First-principles data

| formula | space group | functional | remark | result |
|---|---|---|---|---|
| monoclinic arsenic(III) sulfide | C2/m | RPBE+D3 | - | cell volume 448.8 Å³; number of formula units Z 4 |
| tetragonal Sr2TaNbN2O4 | I4 | MACE-MPA-0+D3(BJ) (machine-learned potential) | - | unit cell volume (20 atoms) 266.7 Å³ |
| orthorhombic Sr2CaP2 | Pnma | LAK | - | unit cell volume 590.6 Å³; number of formula units Z 4 |
| monoclinic CsNaZnS2 | C2/c | SevenNet-0 (machine-learned potential) | - | cell volume V (20 atoms) 541.9 Å³ |
| trigonal Ag2NiTi2Se6 | P-31m | r2SCAN | - | unit cell volume 230.4 Å³; number of atoms in the cell 11 |
| hexagonal ordered AlSe0.5S0.5 | P63mc | PET-OMAD-S+D3(BJ) (machine-learned potential) | - | conventional cell volume (8 atoms) 175.5 Å³ |
| rhombohedral CsK3Cl4 | R-3m | PBE | - | cell volume V (hexagonal axes) 837.1 Å³; number of formula units Z 3; volume per atom 34.88 Å³ |
| tetragonal Na4TeO5 | I4/m | r2SCAN | - | unit cell volume 250.8 Å³; number of atoms in the cell 20 |
| Zn3H2O2 | P-4m2 | r2SCAN | - | cell volume V (Z = 1) 79.31 Å³; volume per atom 11.33 Å³ |
| tetragonal aluminum tantalate | P-4m2 | SevenNet-l3i5+D3(BJ) (machine-learned potential) | - | unit cell volume (6 atoms) 59.12 Å³ |
| monoclinic BaSrSbVO6 | Pm | PET-OMat-S (machine-learned potential) | doubtful: it relaxed to a cell whose proportions differ from the given one's by over 8% | unit cell volume 173.3 Å³; number of atoms in the cell 10 |
| tetragonal PtCoNiSi6 | I4mm | MACE-MPA-0 (machine-learned potential) | - | unit cell volume (18 atoms) 255.7 Å³; volume per atom 14.21 Å³ |
| orthorhombic indium vanadate | Cmcm | revPBE | - | volume of the unit cell (24 atoms) 347.5 Å³ |
| orthorhombic Ba4In6O13 | Iba2 | HSEsol | - | conventional cell volume 1406 Å³; number of formula units Z 4 |
| TiRuPtAl | P4mm | PBEsol | - | volume of the unit cell (Z = 1) 56.97 Å³; volume per atom 14.24 Å³ |
| monoclinic Sn2PtS4Se2 | C2/m | r2SCAN+D3(BJ) | - | volume of the conventional unit cell 410.5 Å³; number of formula units Z 2 |
| monoclinic Sc4IrAu2In | C2/m | HSE06 | - | unit cell volume (16 atoms) 311.4 Å³ |
| tetragonal MgInSnP | P4mm | PBEsol | - | volume of the unit cell 99.01 Å³; number of formula units Z 1; volume per atom 24.75 Å³ |
| tetragonal Ti2NiIr9 | P4/mmm | r2SCAN | - | cell volume 168.1 Å³; number of formula units Z 1 |
| orthorhombic TaCoNi | Imma | SevenNet-l3i5 (machine-learned potential) | - | unit cell volume (12 atoms) 152.8 Å³ |
| rhombohedral SrLa2SnO6 | R3 | MACE-MPA-0 (machine-learned potential) | - | volume of the conventional unit cell (hexagonal axes) 488.8 Å³; number of atoms in the cell 30 |
| tetragonal LiPd4Cd8 | I4/mmm | r2SCAN | - | conventional cell volume 510.6 Å³; number of formula units Z 2 |
| trigonal Ga2Al2N3As | P3m1 | r2SCAN | - | volume of the unit cell (Z = 1) 106.0 Å³ |
| BaCa2SrNb2O9 | P-3m1 | r2SCAN | - | volume of the unit cell 235.7 Å³; number of formula units Z 1; volume per atom 15.71 Å³ |